MgRhSn4 (I4/mcm)
functional: r2SCAN
PDOS(E_F) of rhodium 4d orbitals per eV per atom of Rh: 0.67
PDOS(E_F) of tin 5s orbitals per eV per atom of Sn: 0.14
PDOS(E_F) of tin 5p orbitals per eV per atom of Sn: 0.30

Ag4Zn (Immm)
functional: r2SCAN
PDOS(E_F) of silver 4d orbitals per eV per atom of Ag: 0.038
PDOS(E_F) of zinc 3d orbitals per eV per atom of Zn: 0.005